## Sn4Ge9C3 (space group P3m1)
r2SCAN results
volume of the conventional unit cell (16 atoms): 338.3 Å³

## AuNiPdSn (space group P3m1)
PBEsol results
unit cell volume (Z = 1): 66.44 Å³

## Hf4Ti4BiAsSb2 (space group Amm2)
PBEsol results
unit cell volume (24 atoms): 462.0 Å³
volume per atom: 19.25 Å³

## ordered In0.5Ga0.5N (space group P3m1)
GFN1-xTB (tight binding) results
volume of the conventional unit cell: 59.91 Å³
number of atoms in the cell: 4

## SrMgZn2H4F4 (space group Cmmm)
PET-MAD-S 1.6+D3(BJ) (machine-learned potential) results
cell volume: 282.1 Å³
number of atoms in the cell: 24

## FeTcO3 (space group Pna2_1)
r²SCAN+U results
volume of the unit cell: 210.8 Å³
number of formula units Z: 4

## AlInCu2 (space group P2/m)
PBE results
unit cell volume: 65.07 Å³
number of formula units Z: 1
volume per atom: 16.27 Å³

## In3Ga2Al2As7 (space group I-4m2)
PET-OMAD-S (machine-learned potential) results
unit cell volume: 701.5 Å³
number of formula units Z: 2